Simulation summary

Ga<sub>2</sub>In<sub>4</sub>SSe<sub>5</sub> [Cm, No. 8], sheet, 1 layer by PBE+D3(BJ) → cleavage energy 0.30 J/m^2
Cl<sub>3</sub>LuO<sub>3</sub>Sc<sub>2</sub> [Pmmn, No. 59] by r2SCAN+rVV10 → shear modulus of elasticity 25 GPa, E 62 GPa
ZrTiC2 [P4/mmm] by PBEsol → K<sub>0</sub> 243 GPa
Ni<sub>2</sub>O<sub>6</sub>WZn [R3, No. 146] by r2SCAN → magnetic moment 0.00 μ_B/atom
N<sub>4</sub>Nb<sub>2</sub>RuZr [P-6m2, No. 187], on the lattice of ZrTaNb2N4 by r2SCAN (remark: doubtful) → density of states within about 0.2 eV of the Fermi energy 0.527 states/eV per atom
Ba<sub>2</sub>O<sub>6</sub>PbZr [P4/nbm, No. 125] by r2SCAN → static dielectric constant κ 34.5
body-centered cubic V by PBE → density of states within about 0.2 eV of the Fermi energy 1.799 states/eV per atom, ⟨v<sub>F</sub>⟩ 3.898 10⁵ m/s
BeAlNi2 [Fm-3m] by PBEsol → density of states within about 0.4 eV of the Fermi energy 0.500 states/eV per atom, G<sub>H</sub> 57.75 GPa, Hill Young's modulus E<sub>H</sub> 156.5 GPa, ω<sub>max</sub>(Γ) of the simulation cell 406.1 cm-1, ΔH<sub>mix</sub> relative to BeNi (Pm-3m) and AlNi (Pm-3m) 58.25 meV atom⁻¹, Poisson's ratio (Hill) 0.355